DFT results

At the r2SCAN, harmonic, at constant volume level, Sc2C [P-3m1] shows an isochoric heat capacity at 298 K from r2SCAN harmonic lattice dynamics of 62.1 J/(mol K).

At the r2SCAN+rVV10 level, ordered Hg0.75Zn0.25Se [I-42m] shows an energy above the ground-state hull of 24 meV atom⁻¹, a cohesive energy (E_coh) of 2.21 eV atom⁻¹, a density of states at the Fermi level of 0.002 per eV per atom, a γ_band of 0.012 mJ/(mol K²), a crystallographic density D_x of 7.51 g cm⁻³ and a formation enthalpy with spin-orbit coupling of -0.383 eV atom⁻¹.

At the DFT-r2SCAN level, Al2SbBi [P-4m2] shows a lowest Γ-point phonon frequency excluding acoustic modes (imaginary reported as negative) of 58.41 cm⁻¹, a directionally averaged linear coefficient of thermal expansion (CTE) at 300 K of 4.951 ×10⁻⁶ K⁻¹, a Grüneisen constant γ at 300 K of 0.603, a heat capacity at constant pressure (300 K) of 92.04 J/(mol K) and a S_298.15 of 140.12 J/(mol K).

According to DFT-r2SCAN, Mn2ZnAl [P4/mmm] has an energy above the ground-state hull of 23 meV atom⁻¹, a cohesive energy (E_coh) of 3.08 eV atom⁻¹, a density of states at the Fermi level of 0.52 per eV per atom, a γ_band of 4.88 mJ/(mol K²) and a crystallographic density D_x of 5.95 g cm⁻³.

According to r2SCAN+U+rVV10, Tl2BaMoBr8 [P2/m] has an energy above the ground-state hull of 94 meV atom⁻¹, a density of states at the Fermi level of 0.27 per eV per atom, a γ_band of 7.6 mJ/(mol K²), a crystallographic density D_x of 5.23 g cm⁻³ and a formation enthalpy with spin-orbit coupling of -1.160 eV atom⁻¹.

At the PBEsol+DMFT level, Ti6O [P-31c] ((0001) biaxial strain, ε = +2%) shows an electronic specific heat coefficient of 13.153 mJ/(mol K²).

According to r2SCAN+rVV10, KBi2 [Fd-3m] has an energy above the ground-state hull of 0.0 meV atom⁻¹, a cohesive energy (E_coh) of 2.36 eV atom⁻¹, a density of states at the Fermi level of 0.38 per eV per atom, a γ_band of 2.70 mJ/(mol K²) and a crystallographic density D_x of 7.17 g cm⁻³.

At the PET-OMat, harmonic, at constant volume, on a structure that the potential relaxed and DFT didn't level, NiCo3S4 [P-3m1] shows a harmonic vibrational heat capacity at T = 298 K using a machine-learning force field (MLFF) of 173.6 J/(mol K).

At the DFT-r2SCAN level, Pd6AgSn [P4/mmm] shows an energy above the ground-state hull of 30 meV atom⁻¹, a cohesive energy (E_coh) of 4.10 eV atom⁻¹, a density of states at the Fermi level of 0.73 per eV per atom, a γ_band of 13.68 mJ/(mol K²), a crystallographic density D_x of 11.41 g cm⁻³ and a formation enthalpy with spin-orbit coupling of -0.252 eV atom⁻¹.

According to PBEsol+DMFT, Y3Ni2Au3 [P-62m] has an electronic specific heat coefficient of 11.832 mJ/(mol K²).

At the PBEsol+DMFT level, B19 MoIr [Pmma] shows an electronic specific heat coefficient of 3.442 mJ/(mol K²).

According to DFT-r2SCAN, Cu2ZnSiSeS3 [Cm] has a heat capacity at constant volume (50 K) of 50.4 J/(mol K), a heat capacity at constant volume (100 K) of 103.2 J/(mol K), a heat capacity at constant volume (200 K) of 157.6 J/(mol K), a heat capacity at constant volume (298 K) of 177.6 J/(mol K), a heat capacity at constant volume (600 K) of 193.6 J/(mol K) and a heat capacity at constant volume (1000 K) of 197.6 J/(mol K).

At the DFT-r2SCAN level, Sc2CoNiAl4 [Amm2] shows an energy above the ground-state hull of 12 meV atom⁻¹, a cohesive energy (E_coh) of 4.57 eV atom⁻¹, a density of states at the Fermi level of 0.59 per eV per atom, a γ_band of 11.04 mJ/(mol K²) and a crystallographic density D_x of 4.16 g cm⁻³.

At the DFT-r2SCAN level, Y3Ru3Ga [Cmcm] shows an energy above the ground-state hull of 15 meV atom⁻¹, a cohesive energy (E_coh) of 5.32 eV atom⁻¹, a density of states at the Fermi level of 0.61 per eV per atom, a γ_band of 10.08 mJ/(mol K²) and a crystallographic density D_x of 7.35 g cm⁻³.

According to r2SCAN, quasi-harmonic to first order, at constant pressure, with the electrons' part, if any, LiCuSi2B12 [Pc] has a heat capacity at constant pressure at 300 K (r2SCAN) of 221 J/(mol K).

According to DFT-r2SCAN, MgPd9Ga2 [P4/mmm] has an energy above the ground-state hull of 47 meV atom⁻¹, a cohesive energy (E_coh) of 4.14 eV atom⁻¹, a density of states at the Fermi level of 0.89 per eV per atom, a γ_band of 25.2 mJ/(mol K²) and a crystallographic density D_x of 10.47 g cm⁻³.

At the DFT-r2SCAN level, Mo3CrGa2C2 [P3m1] shows an energy above the ground-state hull of 23 meV atom⁻¹, a cohesive energy (E_coh) of 5.30 eV atom⁻¹, a density of states at the Fermi level of 0.40 per eV per atom, a γ_band of 7.52 mJ/(mol K²) and a crystallographic density D_x of 8.08 g cm⁻³.

According to r2SCAN+rVV10, Rb2YBiSe4 [P2/m] has a phonon entropy S_ph(50 K) of 57.6 J/(mol K), a phonon entropy S_ph(100 K) of 149.6 J/(mol K), a phonon entropy S_ph(200 K) of 272.0 J/(mol K), a phonon entropy S_ph(298 K) of 348.8 J/(mol K), a phonon entropy S_ph(600 K) of 486.4 J/(mol K) and a phonon entropy S_ph(1000 K) of 588.0 J/(mol K).

At the PBEsol+DMFT level, TiBr2Cl [Amm2] ((100) biaxial strain, ε = +0.5%) shows an electronic specific heat coefficient of 15.816 mJ/(mol K²).

At the PET-OMAD-S (machine-learned potential) level, NbVMo2 [P4/mmm] shows a lowest Γ-point phonon frequency excluding acoustic modes (imaginary reported as negative) of 183.2 cm⁻¹, a directionally averaged linear coefficient of thermal expansion (CTE) at 300 K of 6.413 ×10⁻⁶ K⁻¹, an α_⊥c(300 K) of 6.418 ×10⁻⁶ K⁻¹, a c-axis coefficient of thermal expansion (CTE) at 300 K of 6.402 ×10⁻⁶ K⁻¹, a Grüneisen constant γ at 300 K of 1.579 and a heat capacity at constant pressure (300 K) of 93.40 J/(mol K).

At the PBEsol+DMFT level, Ta2Ti2C3 [R3m] shows an electronic specific heat coefficient of 7.658 mJ/(mol K²).

At the DFT-r2SCAN level, ScNbSi2 [P2/c] shows an energy above the ground-state hull of 68 meV atom⁻¹, a cohesive energy (E_coh) of 5.69 eV atom⁻¹, a density of states at the Fermi level of 0.38 per eV per atom, a γ_band of 3.60 mJ/(mol K²) and a crystallographic density D_x of 4.93 g cm⁻³.

According to DFT-r2SCAN, TiVMo4 [P4/mmm] has an energy above the ground-state hull of 11 meV atom⁻¹, a cohesive energy (E_coh) of 5.44 eV atom⁻¹, a density of states at the Fermi level of 0.63 per eV per atom, a γ_band of 8.88 mJ/(mol K²) and a crystallographic density D_x of 8.79 g cm⁻³.

According to PBEsol+DMFT, VS2 [R3m] has an electronic specific heat coefficient of 11.307 mJ/(mol K²).